ScMg<sub>4</sub>Hf (P4/mmm) by DFT-r2SCAN → largest on-site spin moment (sphere-integrated) 0.35 Bohr magnetons
Ba<sub>4</sub>SrIr<sub>3</sub>O<sub>12</sub> (C2/m) by DFT-r2SCAN → largest on-site spin moment (sphere-integrated) 0.68 Bohr magnetons
MgFeAl<sub>9</sub> (P6<sub>3</sub>/mmc) by DFT-r2SCAN → largest on-site spin moment (sphere-integrated) 0.72 Bohr magnetons
NiGa<sub>2</sub>O<sub>4</sub> (Imma) by r²SCAN+U → largest on-site spin moment (sphere-integrated) 1.69 Bohr magnetons, altermagnetic stabilisation energy, min E<sub>other</sub> − min E<sub>AM</sub> -12 meV per magnetic atom
AuSb<sub>2</sub>Xe<sub>2</sub>F<sub>12</sub> (P-1) by r²SCAN+rVV10 → largest on-site spin moment (sphere-integrated) 0.49 Bohr magnetons
FeIrAs<sub>4</sub> (P2/m) by DFT-r2SCAN → largest on-site spin moment (sphere-integrated) 0.93 Bohr magnetons
Nb<sub>2</sub>Mn<sub>4</sub>Al<sub>3</sub>C<sub>3</sub> (C2/c) by DFT-r2SCAN → largest on-site spin moment (sphere-integrated) 2.19 Bohr magnetons, altermagnetic stabilisation energy, min E<sub>other</sub> − min E<sub>AM</sub> -19 meV per magnetic atom
Mg<sub>2</sub>NiIr<sub>5</sub>B<sub>2</sub> (P4/mbm) by DFT-r2SCAN → largest on-site spin moment (sphere-integrated) 0.83 Bohr magnetons, altermagnetic stabilisation energy, min E<sub>other</sub> − min E<sub>AM</sub> -11 meV per magnetic atom
ZnMnSnSe4 (Imma) by DFT-r2SCAN → largest on-site spin moment (sphere-integrated) 4.30 Bohr magnetons, altermagnetic stabilisation energy, min E<sub>other</sub> − min E<sub>AM</sub> -29 meV per magnetic atom
Ta<sub>5</sub>VC<sub>6</sub> (C2/m) by DFT-r2SCAN → largest on-site spin moment (sphere-integrated) 1.09 Bohr magnetons
Ag<sub>3</sub>PbCl<sub>2</sub>F<sub>6</sub> (C2/m) by DFT-r2SCAN → largest on-site spin moment (sphere-integrated) 0.22 Bohr magnetons
Ca<sub>3</sub>Fe<sub>2</sub>W<sub>2</sub>O<sub>12</sub> (R3m) by r²SCAN+U → largest on-site spin moment (sphere-integrated) 4.02 Bohr magnetons